Simulation summary

Calculations on scheelite-type gadolinium vanadate with DFT (r2SCAN) yield a magnetic moment of 0.00 μB/formula unit.
Calculations on NiFe [#166] with DFT (LDA) yield a net magnetic moment of 3.05 μB per formula unit.
With DFT (r2SCAN), we obtain for Na2Mn2Si2O7 [#5] a total magnetic moment of 0.00 μB/formula unit.
Calculations on Pr2Os3 [#71] with r²SCAN+rVV10 (remark: 4f moments left out) yield a net moment m per formula unit of 0.00 μB.
With DFT (r2SCAN), we obtain for CaGaSiH [#156] a magnetic moment of 0.00 μB/formula unit.
With r²SCAN+U, we obtain for Ni7OsO8 [#42] a total spin moment of 0.00 μB per formula unit.
Calculations on ScIn2S4 [#74] with r²SCAN+rVV10 yield a total magnetic moment of 0.00 μB per formula unit.
Calculations on Rb2VCl6 [#139] with r²SCAN+U+rVV10 (remark: the magnetic order is undecided) yield a net moment of 1.00 μB/formula unit.
With MGGAC, we obtain for Pt5Ni4Co [#123] (remark: another spin order may be lower) a total magnetic moment per formula unit of 7.42 μB.
With r²SCAN+rVV10, we obtain for perovskite samarium chromite (remark: in its own antiferromagnetic order; 4f moments left out) a magnetic moment of 0.00 μB/formula unit.
With r²SCAN+U, we obtain for Ra2YCo3O7 [P2/m] a magnetic moment of 2.45 μB/formula unit.
Calculations on FeMoCo16 [#12] with hybrid DFT (HSE06) (remark: another spin order may be lower) yield a net moment m per formula unit of 33.82 μB.
Calculations on Ti2NiAl3 [#194] with DFT-PBE yield a total spin moment per formula unit of 1.55 μB.
With DFT-PBEsol, we obtain for LaTi2BiO6 [#107] (remark: doubtful: two programs disagree under PBEsol; another spin order may be lower) a total spin moment of 0.78 μB per formula unit.
Calculations on γ′-tetrairon nitride with DFT-PBE yield a magnetic moment of 9.97 μB per formula unit.
Calculations on C15 MgZn2 [Fd-3m] with DFT (r2SCAN) yield a magnetic moment per formula unit of 0.00 μB.
Calculations on L10 iron platinum [#123] with LAK yield a net magnetic moment of 3.65 μB/formula unit.
Calculations on InSn2Sb [#59] with r²SCAN+rVV10 yield a total magnetic moment of 0.00 μB per formula unit.
With DFT (r2SCAN), we obtain for Bi15ScNb16O64 [P1] a magnetic moment per formula unit of 0.00 μB.
With DFT (r2SCAN), we obtain for Y2Ru3Cu [#166] a net moment m per formula unit of 0.00 μB.
With r²SCAN+D4, we obtain for LiLaP2Se6 [#146] a net moment of 0.00 μB/formula unit.
With r²SCAN+U, we obtain for MgV2(BO3)2 [Pnnm] a magnetic moment per formula unit of 0.00 μB.
Calculations on RhCo2Ni2Al5 [#123] with OFR2 (remark: another spin order may be lower) yield a magnetic moment of 0.82 μB per formula unit.
Calculations on YRuB2 [#62] with DFT (r2SCAN) yield a magnetic moment per formula unit of 0.00 μB.